Computed values

When Ca2PdH4 (I4/mmm) (temperature: 600, bands: hse06, doping: 20) is calculated with Boltzmann transport at a constant relaxation time (r2SCAN's bands fitted to HSE06's, with spin-orbit coupling), the p-type Seebeck coefficient S (CRTA, p = 10²⁰ cm⁻³, T = 600 K) is 212 uV/K, the p-type conductivity mass at 600 K and a doping level of 10²⁰ cm⁻³ is 0.80 m0, the Fermi surface complexity factor at 600 K for a hole concentration of 10²⁰ cm⁻³ is 1.7, the p-type power factor maximised over carrier concentration at 600 K for a 10 fs scattering time is 16.6 μW/(cm K²), the (S²σ)_max for hole doping along the highest-PF axis (CRTA, τ = 10 fs, T = 600 K) is 25.0 μW/(cm K²) and the thermoelectric power factor (PF) anisotropy ratio, best/worst axis, with hole doping optimised for the best axis (T = 600 K) is 842.0.
When ZrCl$_{4}$ (Cmmm) (temperature: 600, bands: hse06, doping: 20) is calculated with Boltzmann transport at a constant relaxation time (r2SCAN's bands fitted to HSE06's, with spin-orbit coupling), the p-type Seebeck coefficient S (CRTA, p = 10²⁰ cm⁻³, T = 600 K) is 370 uV/K, the p-type conductivity mass at 600 K and a doping level of 10²⁰ cm⁻³ is 2.58 m0, the Fermi surface complexity factor at 600 K for a hole concentration of 10²⁰ cm⁻³ is 2.0, the p-type power factor maximised over carrier concentration at 600 K for a 10 fs scattering time is 31.4 μW/(cm K²), the (S²σ)_max for hole doping along the highest-PF axis (CRTA, τ = 10 fs, T = 600 K) is 62.2 μW/(cm K²) and the thermoelectric power factor (PF) anisotropy ratio, best/worst axis, with hole doping optimised for the best axis (T = 600 K) is 4.8.
When LiH (P6$_{3}$/mmc) (temperature: 600, bands: hse06, doping: 20) is calculated with Boltzmann transport at a constant relaxation time (r2SCAN's bands fitted to HSE06's, with spin-orbit coupling), the p-type Seebeck coefficient S (CRTA, p = 10²⁰ cm⁻³, T = 600 K) is 350 uV/K, the p-type conductivity mass at 600 K and a doping level of 10²⁰ cm⁻³ is 1.15 m0, the Fermi surface complexity factor at 600 K for a hole concentration of 10²⁰ cm⁻³ is 5.3, the p-type power factor maximised over carrier concentration at 600 K for a 10 fs scattering time is 68.9 μW/(cm K²), the (S²σ)_max for hole doping along the highest-PF axis (CRTA, τ = 10 fs, T = 600 K) is 103.9 μW/(cm K²) and the thermoelectric power factor (PF) anisotropy ratio, best/worst axis, with hole doping optimised for the best axis (T = 600 K) is 2.0.
We ran Boltzmann transport at a constant relaxation time (r2SCAN's bands fitted to HSE06's, with spin-orbit coupling) on YAgTe$_{2}$ (P3m1) (temperature: 600, bands: hse06, doping: 20) and found that its p-type Seebeck coefficient S (CRTA, p = 10²⁰ cm⁻³, T = 600 K) is 167 uV/K, its p-type conductivity mass at 600 K and a doping level of 10²⁰ cm⁻³ is 0.50 m0, its Fermi surface complexity factor at 600 K for a hole concentration of 10²⁰ cm⁻³ is 1.9, its p-type power factor maximised over carrier concentration at 600 K for a 10 fs scattering time is 16.5 μW/(cm K²), its (S²σ)_max for hole doping along the highest-PF axis (CRTA, τ = 10 fs, T = 600 K) is 20.2 μW/(cm K²) and its thermoelectric power factor (PF) anisotropy ratio, best/worst axis, with hole doping optimised for the best axis (T = 600 K) is 1.4.